CoNb2O6 (Pbcn), at 600 K
functional: r2SCAN+U
intragranular κ_lat along the a axis (grain size 100 nm): 2.4 W/mK
lattice contribution to the thermal conductivity along b within one grain of size 100 nm: 2.3 W/mK
intragranular κ_lat along the c axis (grain size 100 nm): 3.4 W/mK

Sc7BCl12 (R3), evaluated at temperature T = 300 K
functional: r²SCAN
intragranular κ_lat along the a axis (grain size 100 nm): 1.4 W/mK
lattice contribution to the thermal conductivity along b within one grain of size 100 nm: 1.4 W/mK
intragranular κ_lat along the c axis (grain size 100 nm): 1.9 W/mK

Hf2N2Se (P63/mmc), evaluated at temperature T = 600 K
functional: r²SCAN
intragranular κ_lat along the a axis (grain size 100 nm): 7.6 W/mK
lattice contribution to the thermal conductivity along b within one grain of size 100 nm: 7.6 W/mK
intragranular κ_lat along the c axis (grain size 100 nm): 3.1 W/mK

CaSnWO6 (calcium tin tungsten oxide) (P-31c), evaluated at temperature T = 300 K
functional: r²SCAN
intragranular κ_lat along the a axis (grain size 100 nm): 4.2 W/mK
lattice contribution to the thermal conductivity along b within one grain of size 100 nm: 4.2 W/mK
intragranular κ_lat along the c axis (grain size 100 nm): 2.2 W/mK

SrAlH5 (strontium aluminum hydride) (Pbcm), evaluated at temperature T = 300 K
functional: r²SCAN
intragranular κ_lat along the a axis (grain size 100 nm): 2.4 W/mK
lattice contribution to the thermal conductivity along b within one grain of size 100 nm: 3.0 W/mK
intragranular κ_lat along the c axis (grain size 100 nm): 4.3 W/mK

Mn2VO5 (manganese vanadium oxide) (C2/c), evaluated at temperature T = 600 K
functional: r2SCAN+U
intragranular κ_lat along the a axis (grain size 100 nm): 2.7 W/mK
lattice contribution to the thermal conductivity along b within one grain of size 100 nm: 1.8 W/mK
intragranular κ_lat along the c axis (grain size 100 nm): 1.9 W/mK

Ca2MnGaO5 (calcium manganese gallium oxide) (Pnma), evaluated at temperature T = 300 K
functional: r2SCAN+U
intragranular κ_lat along the a axis (grain size 100 nm): 3.4 W/mK
lattice contribution to the thermal conductivity along b within one grain of size 100 nm: 2.6 W/mK
intragranular κ_lat along the c axis (grain size 100 nm): 3.4 W/mK

Ca3Mg2Fe(CO3)6 (P-1), evaluated at temperature T = 600 K
functional: r2SCAN+U
intragranular κ_lat along the a axis (grain size 100 nm): 2.4 W/mK
lattice contribution to the thermal conductivity along b within one grain of size 100 nm: 2.1 W/mK
intragranular κ_lat along the c axis (grain size 100 nm): 2.3 W/mK

alpha-manganese orthogermanate, evaluated at temperature T = 600 K
functional: r2SCAN+U
intragranular κ_lat along the a axis (grain size 100 nm): 1.2 W/mK
lattice contribution to the thermal conductivity along b within one grain of size 100 nm: 2.2 W/mK
intragranular κ_lat along the c axis (grain size 100 nm): 2.1 W/mK

ScSnNbO6 (P42nm), at 300 K
functional: r²SCAN
intragranular κ_lat along the a axis (grain size 100 nm): 7.8 W/mK
lattice contribution to the thermal conductivity along b within one grain of size 100 nm: 7.8 W/mK
intragranular κ_lat along the c axis (grain size 100 nm): 6.9 W/mK

Ba5TeS4 (C2/m), at 600 K
functional: r2SCAN+rVV10
intragranular κ_lat along the a axis (grain size 100 nm): 1.1 W/mK
lattice contribution to the thermal conductivity along b within one grain of size 100 nm: 1.2 W/mK
intragranular κ_lat along the c axis (grain size 100 nm): 1.1 W/mK

MnAlCrO4 spinel (Imma), evaluated at temperature T = 300 K
functional: r2SCAN+U
intragranular κ_lat along the a axis (grain size 100 nm): 13 W/mK
lattice contribution to the thermal conductivity along b within one grain of size 100 nm: 15 W/mK
intragranular κ_lat along the c axis (grain size 100 nm): 12 W/mK